DFT results

HSO3F [P212121] by r²SCAN+rVV10 shifted to the HSE06 gap → refractive index at 589 nm (along a) 1.46, refractive index at 589 nm (along b) 1.54, refractive index at 589 nm (along c) 1.55
LiCa$_{4}$B$_{3}$N$_{6}$ [Im$\bar{3}$m, cubic] by r²SCAN → field gradient Vzz (Li) 0.00 ×10²¹ V/m², field gradient Vzz (Ca) -3.91 ×10²¹ V/m², field gradient's asymmetry (Ca) 0.00, quadrupole coupling size (Ca) 3.86 MHz, highest NQR line (Ca) 0.826 MHz, field gradient Vzz (B) -3.58 ×10²¹ V/m²
Ti-Nb-In compound Ti$_{4}$NbIn$_{5}$ [P4/mmm, tetragonal] by r²SCAN → states at the Fermi level per eV per atom of its element (Ti 3d) 0.97, states at the Fermi level per eV per atom of its element (Nb 4d) 0.50, states at the Fermi level per eV per atom of its element (In 5s) 0.007, states at the Fermi level per eV per atom of its element (In 5p) 0.11
Hf-Co-Pd-Ga compound HfCoPdGa [F$\bar{4}$3m, cubic] by r²SCAN → sizes of spin moments (with spin-orbit coupling, Co) 1.64 μB
CdZnGe$_{2}$As$_{4}$ [I$\bar{4}$, tetragonal], T/K = 300 by r²SCAN → cubic forces at classical thermal displacements percent of harmonic 17, four phonon percent of heat carrying phonons scattering 10, tunnelling percent of conductivity 1
hafnium rhodium copper silicide (HfRh$_{4}$Cu$_{2}$Si) [P4/mmm, tetragonal] by optB88-vdW → volume 14.0 Å³ per atom
fluorite CaF$_{2}$ by PBEsol → longitudinal speed of sound 6.61 km/s, transverse speed of sound 3.59 km/s, Debye temperature 499 K [lab value: longitudinal speed of sound 6.68 km/s (fluorite), transverse speed of sound 3.67 km/s (295.5 K, Hill average of single-crystal constants), Debye temperature 474 K (fluorite, calorimetric)]
Ti$_{3}$S$_{3}$Se$_{2}$Te [P3m1, trigonal] by r²SCAN+rVV10 → density of states within about 0.2 eV of the Fermi level 0.304 states/eV per atom